Computed values

## Na4Pm3PuS8 (R-3m)
r2SCAN meta-GGA results
site moments without 4f moments (Pu): 4.73 μB